Y2Ru2Zn (C2/c) | DFT-r2SCAN | site moments (Ru) 0.34 μB
rhombohedral FeSiP3O11 (R-3c) | r2SCAN+U | theoretical band gap 3.25 eV